r2SCAN predicts that hexagonal Ga$_{2}$In$_{3}$NiY$_{3}$ (P$\bar{6}$2m) has an absorption of a small sphere in water (400 to 700 nm) of 12 μm²/μm³ and an absorption of a small sphere in water (700 to 1350 nm) of 4.1 μm²/μm³. r2SCAN predicts that orthorhombic AlPtTm (Pnma) has a shear modulus of 43.1 GPa, a Young's modulus of 116 GPa, a Poisson ratio of 0.35, a density of 11.4 g/cm³, a hydrostatic bulk modulus of 128 GPa and a universal anisotropy index of 0.85. r2SCAN predicts that trirutile-type Ta$_{2}$MgO$_{6}$ has a band gap's slope at 300 K (by vibrations at a fixed lattice) of -0.20 meV/K, a band gap's zero point shift (by vibrations at a fixed lattice) of -484 meV and a band gap's shift at 300 K (by vibrations at a fixed lattice) of -500 meV. r2SCAN (on a learned potential's structures, which DFT didn't relax again where its forces were small, with any size correction from that potential's own relaxations) gives rocksalt CaO (ion: H, by: interstitial, directions: 1) a migration barrier for interstitial H along the easiest path of 0.662 eV. r2SCAN gives ScMgPt (Pnma) a mean Bader basin volume (Sc) of 11.8 Å³, a mean Bader basin volume (Mg) of 6.3 Å³ and a mean Bader basin volume (Pt) of 38.7 Å³. r2SCAN gives orthorhombic Ga$_{4}$Ir$_{5}$Sr$_{2}$ (Fmmm) a formation energy of -0.55 eV per atom. r2SCAN+rVV10 predicts that niobium iron antimonide (110) on a hexagonal silicon nitride (11$\bar{2}$0) substrate has a work of separation of 2.23 J/m², a shortest distance across of 1.88 Å and an interface dipole of -3.38 eV. HSE06 gives a N$_{O}$ center (site 5 of 8) in monoclinic ordered HfSn$_{0.5}$Ge$_{0.5}$O$_{4}$ (Pm) (1 in 16) (remark: doubtful: it includes the strain energy of another functional's geometry) a substitution energy of 5.48 eV.